1. Co2 Sc1 Ti2 (I4/mmm): r²SCAN mean interband ε2 from 800 to 2500 nm 30
2. B4 Co4 N3 Y3 (I4/mmm): r²SCAN mean interband ε2 from 800 to 2500 nm 26
3. Cu3 Pt2 Zn3 (Pmmm): r²SCAN mean interband ε2 from 800 to 2500 nm 36
4. Au5 Cu1 (Cmmm): r²SCAN mean interband ε2 from 800 to 2500 nm 11
5. Ba2Cu3P4 (Ibam): r²SCAN mean interband ε2 from 800 to 2500 nm 4.8
6. Pd9AgAl2 (P4/mmm): r²SCAN mean interband ε2 from 800 to 2500 nm 49
7. La2Al3Sn (Pmm2): r²SCAN mean interband ε2 from 800 to 2500 nm 19
8. Al3 Mn4 V1 (P4/mmm): r²SCAN mean interband ε2 from 800 to 2500 nm 24